RPBE gives V$_2$RuFe [P4/mmm] a cell volume of 53.05 Å³, a number of atoms in the cell of 4 and a volume per atom of 13.26 Å³.
r2SCAN meta-GGA predicts that SiSeO [P3$_1$] has a cell volume V (9 atoms) of 175.3 Å³ and a volume per atom of 19.47 Å³.
DFT (PBEsol) gives CdZn3Se2Te2 [P3m1] a unit-cell volume of 212.1 Å³, a number of formula units Z of 1 and a volume per atom of 26.52 Å³.
r2SCAN meta-GGA gives LaPd$_2$Sn [Pmma] a cell volume (8 atoms) of 178.9 Å³.